Within r²SCAN+U, MnFeW2O8 (#13) is found to have a unit cell volume (24 atoms) of 274.3 Å³ and a volume per atom of 11.43 Å³.